{"compound": "amorphous (In0.66Al0.34)2O3", "method": "r2SCAN+rVV10", "remark": "a learned potential made the glass; this method failed its lab check; its conductivities tend to be low", "Allen–Feldman thermal conductivity κAF at T = 100 K [W/(m·K)]": 0.406, "Allen–Feldman thermal conductivity κAF at T = 150 K [W/(m·K)]": 0.548, "Allen–Feldman thermal conductivity κAF at T = 200 K [W/(m·K)]": 0.650, "Allen–Feldman thermal conductivity κAF at T = 250 K [W/(m·K)]": 0.723, "Allen–Feldman thermal conductivity κAF at T = 400 K [W/(m·K)]": 0.839, "Allen–Feldman thermal conductivity κAF at T = 500 K [W/(m·K)]": 0.875}
{"compound": "amorphous Zn-W-Ga-O (cation ratio Zn:W:Ga = 65:20:15)", "method": "r2SCAN+rVV10", "remark": "a learned potential made the glass; this method failed its lab check; its conductivities tend to be low", "Allen–Feldman thermal conductivity κAF at T = 100 K [W/(m·K)]": 0.384, "Allen–Feldman thermal conductivity κAF at T = 150 K [W/(m·K)]": 0.482, "Allen–Feldman thermal conductivity κAF at T = 200 K [W/(m·K)]": 0.545, "Allen–Feldman thermal conductivity κAF at T = 250 K [W/(m·K)]": 0.586, "Allen–Feldman thermal conductivity κAF at T = 400 K [W/(m·K)]": 0.652, "Allen–Feldman thermal conductivity κAF at T = 500 K [W/(m·K)]": 0.672}
{"compound": "amorphous Ta-Ge-Ti-O (cation ratio Ta:Ge:Ti = 74:17:9)", "method": "r2SCAN+rVV10", "remark": "a learned potential made the glass; this method failed its lab check; its conductivities tend to be low", "Allen–Feldman thermal conductivity κAF at T = 600 K [W/(m·K)]": 0.777}
{"compound": "amorphous Ti-Bi-O (cation ratio Ti:Bi = 61:39)", "method": "r2SCAN+rVV10", "remark": "a learned potential made the glass; this method failed its lab check; its conductivities tend to be low", "Allen–Feldman thermal conductivity κAF at T = 600 K [W/(m·K)]": 0.963}
{"compound": "amorphous Si64Mg27Ca9 oxynitride with 23% N", "method": "r2SCAN+rVV10", "remark": "a learned potential made the glass; this method failed its lab check; its conductivities tend to be low", "Allen–Feldman thermal conductivity κAF at T = 100 K [W/(m·K)]": 0.478, "Allen–Feldman thermal conductivity κAF at T = 150 K [W/(m·K)]": 0.697, "Allen–Feldman thermal conductivity κAF at T = 200 K [W/(m·K)]": 0.851, "Allen–Feldman thermal conductivity κAF at T = 250 K [W/(m·K)]": 0.959, "Allen–Feldman thermal conductivity κAF at T = 400 K [W/(m·K)]": 1.14, "Allen–Feldman thermal conductivity κAF at T = 500 K [W/(m·K)]": 1.21}
{"compound": "amorphous Si71Al29 oxynitride with 71% N", "method": "r2SCAN+rVV10", "remark": "a learned potential made the glass; this method failed its lab check; its conductivities tend to be low", "Allen–Feldman thermal conductivity κAF at T = 100 K [W/(m·K)]": 0.498, "Allen–Feldman thermal conductivity κAF at T = 150 K [W/(m·K)]": 0.800, "Allen–Feldman thermal conductivity κAF at T = 200 K [W/(m·K)]": 1.03, "Allen–Feldman thermal conductivity κAF at T = 250 K [W/(m·K)]": 1.21, "Allen–Feldman thermal conductivity κAF at T = 400 K [W/(m·K)]": 1.51, "Allen–Feldman thermal conductivity κAF at T = 500 K [W/(m·K)]": 1.62}
{"compound": "amorphous antimony-sulfur (22 at.% Sb and 78 at.% S)", "method": "r2SCAN+rVV10", "remark": "a learned potential made the glass; this method failed its lab check; its conductivities tend to be low", "Allen–Feldman thermal conductivity κAF at T = 600 K [W/(m·K)]": 0.173}
{"compound": "amorphous tin-germanium-sulfur (12 at.% Sn, 35 at.% Ge and 53 at.% S)", "method": "r2SCAN+rVV10", "remark": "a learned potential made the glass; this method failed its lab check; its conductivities tend to be low", "Allen–Feldman thermal conductivity κAF at T = 100 K [W/(m·K)]": 0.186, "Allen–Feldman thermal conductivity κAF at T = 150 K [W/(m·K)]": 0.208, "Allen–Feldman thermal conductivity κAF at T = 200 K [W/(m·K)]": 0.219, "Allen–Feldman thermal conductivity κAF at T = 250 K [W/(m·K)]": 0.225, "Allen–Feldman thermal conductivity κAF at T = 400 K [W/(m·K)]": 0.233, "Allen–Feldman thermal conductivity κAF at T = 500 K [W/(m·K)]": 0.234}
{"compound": "amorphous Zn-Sn-In-Ga-O (cation ratio Zn:Sn:In:Ga = 31:30:29:10)", "method": "r2SCAN+rVV10", "remark": "a learned potential made the glass; this method failed its lab check; its conductivities tend to be low", "Allen–Feldman thermal conductivity κAF at T = 100 K [W/(m·K)]": 0.457, "Allen–Feldman thermal conductivity κAF at T = 150 K [W/(m·K)]": 0.603, "Allen–Feldman thermal conductivity κAF at T = 200 K [W/(m·K)]": 0.703, "Allen–Feldman thermal conductivity κAF at T = 250 K [W/(m·K)]": 0.772, "Allen–Feldman thermal conductivity κAF at T = 400 K [W/(m·K)]": 0.877, "Allen–Feldman thermal conductivity κAF at T = 500 K [W/(m·K)]": 0.909}
{"compound": "amorphous Al90Si10 oxynitride with 27% N", "method": "r2SCAN+rVV10", "remark": "a learned potential made the glass; this method failed its lab check; its conductivities tend to be low", "Allen–Feldman thermal conductivity κAF at T = 100 K [W/(m·K)]": 0.550, "Allen–Feldman thermal conductivity κAF at T = 150 K [W/(m·K)]": 0.885, "Allen–Feldman thermal conductivity κAF at T = 200 K [W/(m·K)]": 1.14, "Allen–Feldman thermal conductivity κAF at T = 250 K [W/(m·K)]": 1.34, "Allen–Feldman thermal conductivity κAF at T = 400 K [W/(m·K)]": 1.66, "Allen–Feldman thermal conductivity κAF at T = 500 K [W/(m·K)]": 1.77}
{"compound": "amorphous In-Si-O (cation ratio In:Si = 71:29)", "method": "r2SCAN+rVV10", "remark": "a learned potential made the glass; this method failed its lab check; its conductivities tend to be low", "Allen–Feldman thermal conductivity κAF at T = 100 K [W/(m·K)]": 0.388, "Allen–Feldman thermal conductivity κAF at T = 150 K [W/(m·K)]": 0.495, "Allen–Feldman thermal conductivity κAF at T = 200 K [W/(m·K)]": 0.566, "Allen–Feldman thermal conductivity κAF at T = 250 K [W/(m·K)]": 0.615, "Allen–Feldman thermal conductivity κAF at T = 400 K [W/(m·K)]": 0.692, "Allen–Feldman thermal conductivity κAF at T = 500 K [W/(m·K)]": 0.716}
{"compound": "amorphous germanium-antimony-tellurium (31 at.% Ge, 33 at.% Sb and 36 at.% Te)", "method": "r2SCAN+rVV10", "remark": "a learned potential made the glass; this method failed its lab check; its conductivities tend to be low", "Allen–Feldman thermal conductivity κAF at T = 600 K [W/(m·K)]": 0.164}
{"compound": "amorphous Si13In10As6S71", "method": "r2SCAN+rVV10", "remark": "a learned potential made the glass; this method failed its lab check; its conductivities tend to be low", "Allen–Feldman thermal conductivity κAF at T = 600 K [W/(m·K)]": 0.182}
{"compound": "amorphous IGTO (Sn:In:Ga = 65:25:10)", "method": "r2SCAN+rVV10", "remark": "a learned potential made the glass; this method failed its lab check; its conductivities tend to be low", "Allen–Feldman thermal conductivity κAF at T = 100 K [W/(m·K)]": 0.440, "Allen–Feldman thermal conductivity κAF at T = 150 K [W/(m·K)]": 0.589, "Allen–Feldman thermal conductivity κAF at T = 200 K [W/(m·K)]": 0.693, "Allen–Feldman thermal conductivity κAF at T = 250 K [W/(m·K)]": 0.767, "Allen–Feldman thermal conductivity κAF at T = 400 K [W/(m·K)]": 0.882, "Allen–Feldman thermal conductivity κAF at T = 500 K [W/(m·K)]": 0.917}
{"compound": "an amorphous solid of 7.7% H, 50.2% N, 42.1% Si by atoms, at 2.9 g/cm³", "method": "r2SCAN+rVV10", "remark": "a learned potential made the glass; this method failed its lab check; its conductivities tend to be low", "Allen–Feldman thermal conductivity κAF at T = 600 K [W/(m·K)]": 1.66}
{"compound": "amorphous Zn52Si30W18 oxide", "method": "r2SCAN+rVV10", "remark": "a learned potential made the glass; this method failed its lab check; its conductivities tend to be low", "Allen–Feldman thermal conductivity κAF at T = 600 K [W/(m·K)]": 0.656}
{"compound": "amorphous Si89Y11 oxide", "method": "r2SCAN+rVV10", "remark": "a learned potential made the glass; the cells have voids; this method failed its lab check; its conductivities tend to be low", "Allen–Feldman thermal conductivity κAF at T = 100 K [W/(m·K)]": 0.436, "Allen–Feldman thermal conductivity κAF at T = 150 K [W/(m·K)]": 0.597, "Allen–Feldman thermal conductivity κAF at T = 200 K [W/(m·K)]": 0.709, "Allen–Feldman thermal conductivity κAF at T = 250 K [W/(m·K)]": 0.791, "Allen–Feldman thermal conductivity κAF at T = 400 K [W/(m·K)]": 0.938, "Allen–Feldman thermal conductivity κAF at T = 500 K [W/(m·K)]": 0.993}
{"compound": "amorphous Zn36Sn31In20W13 oxide", "method": "r2SCAN+rVV10", "remark": "a learned potential made the glass; this method failed its lab check; its conductivities tend to be low", "Allen–Feldman thermal conductivity κAF at T = 100 K [W/(m·K)]": 0.410, "Allen–Feldman thermal conductivity κAF at T = 150 K [W/(m·K)]": 0.536, "Allen–Feldman thermal conductivity κAF at T = 200 K [W/(m·K)]": 0.622, "Allen–Feldman thermal conductivity κAF at T = 250 K [W/(m·K)]": 0.682, "Allen–Feldman thermal conductivity κAF at T = 400 K [W/(m·K)]": 0.775, "Allen–Feldman thermal conductivity κAF at T = 500 K [W/(m·K)]": 0.803}
{"compound": "amorphous In3SbTe2", "method": "r2SCAN+rVV10", "remark": "a learned potential made the glass; this method failed its lab check; its conductivities tend to be low", "Allen–Feldman thermal conductivity κAF at T = 600 K [W/(m·K)]": 0.185}
{"compound": "amorphous Zr-Ta-Si-Nb-O (cation ratio Zr:Ta:Si:Nb = 57:27:10:6)", "method": "r2SCAN+rVV10", "remark": "a learned potential made the glass; this method failed its lab check; its conductivities tend to be low", "Allen–Feldman thermal conductivity κAF at T = 600 K [W/(m·K)]": 0.986}
{"compound": "amorphous germanium-antimony-sulfur (31 at.% Ge, 33 at.% Sb and 36 at.% S)", "method": "r2SCAN+rVV10", "remark": "a learned potential made the glass; this method failed its lab check; its conductivities tend to be low", "Allen–Feldman thermal conductivity κAF at T = 100 K [W/(m·K)]": 0.164, "Allen–Feldman thermal conductivity κAF at T = 150 K [W/(m·K)]": 0.176, "Allen–Feldman thermal conductivity κAF at T = 200 K [W/(m·K)]": 0.181, "Allen–Feldman thermal conductivity κAF at T = 250 K [W/(m·K)]": 0.184, "Allen–Feldman thermal conductivity κAF at T = 400 K [W/(m·K)]": 0.188, "Allen–Feldman thermal conductivity κAF at T = 500 K [W/(m·K)]": 0.188}
{"compound": "amorphous (Sn0.73Zr0.27)O2", "method": "r2SCAN+rVV10", "remark": "a learned potential made the glass; this method failed its lab check; its conductivities tend to be low", "Allen–Feldman thermal conductivity κAF at T = 100 K [W/(m·K)]": 0.424, "Allen–Feldman thermal conductivity κAF at T = 150 K [W/(m·K)]": 0.582, "Allen–Feldman thermal conductivity κAF at T = 200 K [W/(m·K)]": 0.696, "Allen–Feldman thermal conductivity κAF at T = 250 K [W/(m·K)]": 0.777, "Allen–Feldman thermal conductivity κAF at T = 400 K [W/(m·K)]": 0.907, "Allen–Feldman thermal conductivity κAF at T = 500 K [W/(m·K)]": 0.946}
{"compound": "amorphous Al-Si-Y-O (cation ratio Al:Si:Y = 56:34:10)", "method": "r2SCAN+rVV10", "remark": "a learned potential made the glass; this method failed its lab check; its conductivities tend to be low", "Allen–Feldman thermal conductivity κAF at T = 600 K [W/(m·K)]": 1.27}
{"compound": "amorphous In-Sn-Al-O (cation ratio In:Sn:Al = 50:29:21)", "method": "r2SCAN+rVV10", "remark": "a learned potential made the glass; this method failed its lab check; its conductivities tend to be low", "Allen–Feldman thermal conductivity κAF at T = 100 K [W/(m·K)]": 0.421, "Allen–Feldman thermal conductivity κAF at T = 150 K [W/(m·K)]": 0.566, "Allen–Feldman thermal conductivity κAF at T = 200 K [W/(m·K)]": 0.669, "Allen–Feldman thermal conductivity κAF at T = 250 K [W/(m·K)]": 0.743, "Allen–Feldman thermal conductivity κAF at T = 400 K [W/(m·K)]": 0.859, "Allen–Feldman thermal conductivity κAF at T = 500 K [W/(m·K)]": 0.895}
{"compound": "amorphous (Hf0.67Si0.26Zr0.07)O2", "method": "r2SCAN+rVV10", "remark": "a learned potential made the glass; this method failed its lab check; its conductivities tend to be low", "Allen–Feldman thermal conductivity κAF at T = 600 K [W/(m·K)]": 0.832}
{"compound": "amorphous silicon (2.285 g/cm3)", "method": "r2SCAN+rVV10", "remark": "a learned potential made the glass; this method failed its lab check; its conductivities tend to be low", "Allen–Feldman thermal conductivity κAF at T = 600 K [W/(m·K)]": 0.894}
{"compound": "amorphous Ge25Se48Te27", "method": "r2SCAN+rVV10", "remark": "a learned potential made the glass; this method failed its lab check; its conductivities tend to be low", "Allen–Feldman thermal conductivity κAF at T = 600 K [W/(m·K)]": 0.122}
{"compound": "amorphous (Zr0.74Si0.26)O2", "method": "r2SCAN+rVV10", "remark": "a learned potential made the glass; this method failed its lab check; its conductivities tend to be low", "Allen–Feldman thermal conductivity κAF at T = 100 K [W/(m·K)]": 0.443, "Allen–Feldman thermal conductivity κAF at T = 150 K [W/(m·K)]": 0.617, "Allen–Feldman thermal conductivity κAF at T = 200 K [W/(m·K)]": 0.739, "Allen–Feldman thermal conductivity κAF at T = 250 K [W/(m·K)]": 0.826, "Allen–Feldman thermal conductivity κAF at T = 400 K [W/(m·K)]": 0.967, "Allen–Feldman thermal conductivity κAF at T = 500 K [W/(m·K)]": 1.01}
{"compound": "amorphous La53Si30Ta17 oxide", "method": "r2SCAN+rVV10", "remark": "a learned potential made the glass; this method failed its lab check; its conductivities tend to be low", "Allen–Feldman thermal conductivity κAF at T = 100 K [W/(m·K)]": 0.347, "Allen–Feldman thermal conductivity κAF at T = 150 K [W/(m·K)]": 0.452, "Allen–Feldman thermal conductivity κAF at T = 200 K [W/(m·K)]": 0.525, "Allen–Feldman thermal conductivity κAF at T = 250 K [W/(m·K)]": 0.576, "Allen–Feldman thermal conductivity κAF at T = 400 K [W/(m·K)]": 0.657, "Allen–Feldman thermal conductivity κAF at T = 500 K [W/(m·K)]": 0.683}
{"compound": "amorphous boron-carbon-nitrogen (18 at.% B, 65 at.% C and 17 at.% N, 2.546 g/cm3)", "method": "r2SCAN+rVV10", "remark": "a learned potential made the glass; this method failed its lab check; its conductivities tend to be low", "Allen–Feldman thermal conductivity κAF at T = 100 K [W/(m·K)]": 0.464, "Allen–Feldman thermal conductivity κAF at T = 150 K [W/(m·K)]": 0.847, "Allen–Feldman thermal conductivity κAF at T = 200 K [W/(m·K)]": 1.23, "Allen–Feldman thermal conductivity κAF at T = 250 K [W/(m·K)]": 1.59, "Allen–Feldman thermal conductivity κAF at T = 400 K [W/(m·K)]": 2.36, "Allen–Feldman thermal conductivity κAF at T = 500 K [W/(m·K)]": 2.67}
{"compound": "amorphous Ta-Al-La-O (cation ratio Ta:Al:La = 63:24:13)", "method": "r2SCAN+rVV10", "remark": "a learned potential made the glass; this method failed its lab check; its conductivities tend to be low", "Allen–Feldman thermal conductivity κAF at T = 600 K [W/(m·K)]": 0.818}
{"compound": "amorphous germanium-tellurium-selenium (17 at.% Ge, 33 at.% Te and 50 at.% Se)", "method": "r2SCAN+rVV10", "remark": "a learned potential made the glass; this method failed its lab check; its conductivities tend to be low", "Allen–Feldman thermal conductivity κAF at T = 600 K [W/(m·K)]": 0.129}